DFT results

DFT (r2SCAN) predicts that L10 CoPd has a total magnetic moment per formula unit of 2.39 μB.
DFT (r2SCAN) predicts that Ba5CuC2O2 (space group Pm) (remark: the magnetic order is undecided) has a total magnetic moment per formula unit of 0.35 μB.
r²SCAN+U gives Fe2UO6 (space group P-31m, #162) a total magnetic moment per formula unit of 0.00 μB.
hybrid DFT (HSE06) gives Pb3Zn3(TeO6)(PO4)2 (space group P321) a total magnetic moment per formula unit of 0.00 μB.
r²SCAN+rVV10 gives CsSr4N8 (space group Fmmm, #69) a total magnetic moment per formula unit of 0.00 μB.
DFT (r2SCAN) gives Rb2CdGe (space group Cmcm, #63) a total magnetic moment per formula unit of 0.00 μB.
r²SCAN+rVV10 gives CsTlTe3 (space group Pmmn, #59) a total magnetic moment per formula unit of 0.00 μB.
DFT (r2SCAN) predicts that Ni3Co3Al2 (space group P-6m2) (remark: another spin order may be lower) has a total magnetic moment per formula unit of 4.93 μB.
DFT-PBEsol predicts that MnAg7 (space group I4/mmm, #139) has a total magnetic moment per formula unit of 0.00 μB.
r²SCANh predicts that LiGdMg2Mo6O16 (space group P3m1, #156) (remark: the magnetic order is undecided) has a total magnetic moment per formula unit of 7.00 μB.
r²SCAN+rVV10 gives Sr4PtBi2 (space group I-42d, #122) a total magnetic moment per formula unit of 0.00 μB.
r²SCAN+rVV10 predicts that Ta7Mo (space group P4/mmm, #123) has a total magnetic moment per formula unit of 0.00 μB.
DFT-PBEsol predicts that PdCo3Au3In5 (space group P3m1, #156) (remark: another spin order may be lower) has a total magnetic moment per formula unit of 2.60 μB.
DFT (r2SCAN) gives Li6InN3 (space group P6_3/m, #176) a total magnetic moment per formula unit of 0.00 μB.
optB88-vdW gives tetragonal BaFe2As2 (space group I4/mmm) a total magnetic moment per formula unit of 0.00 μB.
DFT (r2SCAN) predicts that Zr5B3 (space group R-3m, #166) has a total magnetic moment per formula unit of 0.00 μB.